Computed values

## WRh5 [Amm2, no. 38]
PET-MAD-S 1.6 (machine-learned potential) results
unit cell volume: 168.6 Å³
number of atoms in the cell: 12

## IrPt [Pmma, no. 51]
r²SCAN results
volume of the unit cell (Z = 2): 59.32 Å³

## Co2GeSi [P21, no. 4]
CHGNet 0.3.0 (machine-learned potential) results
volume of the conventional unit cell: 93.08 Å³
number of formula units Z: 2
volume per atom: 11.64 Å³

## V3WMn4 [Pmmm, no. 47]
r²SCAN results
volume of the conventional unit cell (Z = 1): 107.8 Å³
volume per atom: 13.48 Å³

## Cu2Ga2W3MoO16 [Pc, no. 7]
HSE results
unit cell volume: 522.2 Å³
number of formula units Z: 2

## BaPbTi2O6 [P4/mmm, no. 123]
MACE-MPA-0 (machine-learned potential) results
unit-cell volume (Z = 1): 128.5 Å³

## Ni10SiGe [P-1, no. 2]
HSE results
remark: doubtful
unit cell volume: 133.7 Å³
number of formula units Z: 1

## GdNi [Cmcm, no. 63]
r²SCAN results
volume of the conventional unit cell (8 atoms): 162.9 Å³

## GdThAs2 [R-3m, no. 166]
r2SCAN+rVV10 results
volume of the unit cell (hexagonal axes, 12 atoms): 312.2 Å³
volume per atom: 26.02 Å³

## Ca4La3YIr4Zn4 [C2, no. 5]
SevenNet-l3i5 (machine-learned potential) results
volume of the unit cell (Z = 2): 788.1 Å³

## Y2TiO5 [Cmcm, no. 63]
GGA-PBE results
cell volume V (Z = 4): 473.0 Å³

## In2Mo3O12 (indium molybdate) [C2/c, no. 15]
r²SCAN results
unit cell volume (68 atoms): 872.4 Å³

## AuCuZn2 [Pmmn, no. 59]
GGA-PBEsol results
unit cell volume: 110.9 Å³
number of atoms in the cell: 8

## Pt2NiSn [P4/mmm, no. 123]
optB86b-vdW results
conventional cell volume (4 atoms): 61.19 Å³

## 2H-PbI2 [P-3m1]
r2SCAN+rVV10 results
conventional cell volume (3 atoms): 127.1 Å³

## CaAgAuSiTe3Se [P1, no. 1]
HSE results
volume of the unit cell (Z = 1): 245.9 Å³